NiAsO4 (#109) was studied in r2SCAN, where its density equals 5.91 g cm⁻³, its signed distance to the hull of all other phases (positive above) equals 29 meV per atom and its cohesive energy equals 4.33 eV/atom.
Within r2SCAN, LiAg6Cd (#123) is found to have a density of 9.22 g cm⁻³, a signed distance to the hull of all other phases (positive above) of 7 meV per atom, a cohesive energy of 2.56 eV/atom and a DOS(E_F) of 0.29 per eV per atom.
Ta5N6 (#12) was studied in r2SCAN, where its density equals 13.47 g cm⁻³, its signed distance to the hull of all other phases (positive above) equals 107 meV per atom, its cohesive energy equals 7.45 eV/atom and its DOS(E_F) equals 0.36 per eV per atom.
CaZrGeO5 (#2) was studied in r2SCAN, where its density equals 4.43 g cm⁻³, its signed distance to the hull of all other phases (positive above) equals 13 meV per atom and its cohesive energy equals 6.18 eV/atom.
Na2BaMgI6 (#4) was studied in r2SCAN, where its density equals 4.27 g cm⁻³, its signed distance to the hull of all other phases (positive above) equals 33 meV per atom and its cohesive energy equals 2.90 eV/atom.
amorphous Sb31Te69 was studied in r2SCAN+rVV10 (remark: a learned potential made the glass), where its density equals 5.862 g cm⁻³, its Young's modulus E equals 20.551 GPa, its average atomic coordination equals 2.627, its mean bond length equals 2.901 Å and its ΔE_form equals 0.025 eV/atom.
Within r2SCAN, Ta4CoC2 (#63) is found to have a density of 14.49 g cm⁻³, a signed distance to the hull of all other phases (positive above) of 45 meV per atom, a cohesive energy of 7.95 eV/atom and a DOS(E_F) of 0.52 per eV per atom.
In3AlSbP3 (Pm) was studied in r2SCAN, where its density equals 4.611 g cm⁻³, its ⟨d_NN⟩ equals 2.514 Å, its lattice parameter along the a axis equals 6.894 Å, its cell length b equals 4.193 Å, its c equals 7.303 Å and its cell angle beta (conventional cell) equals 90.01 degrees.
Within r2SCAN, Zn2PtO4 (#74) is found to have a density of 8.28 g cm⁻³, a signed distance to the hull of all other phases (positive above) of 13 meV per atom and a cohesive energy of 4.07 eV/atom.
YCoAsO (#129) was studied in r2SCAN, where its density equals 6.48 g cm⁻³, its signed distance to the hull of all other phases (positive above) equals 11 meV per atom, its cohesive energy equals 5.61 eV/atom and its DOS(E_F) equals 0.24 per eV per atom.
Within r2SCAN+rVV10, MgZrOsSn (#216) is found to have a density of 9.95 g cm⁻³ and a cohesive energy of 5.28 eV/atom.
DyAl (#221) was studied in r2SCAN, where its density equals 6.84 g cm⁻³, its signed distance to the hull of all other phases (positive above) equals 39 meV per atom and its DOS(E_F) equals 0.31 per eV per atom. When DyAl (cubic) is measured, the density is 6.298 g/cm³ (X-ray density).